Simulation summary

* Tl₂BeSnF₆ in #1: DFT-r2SCAN non-SOC r2SCAN band gap 3.52 eV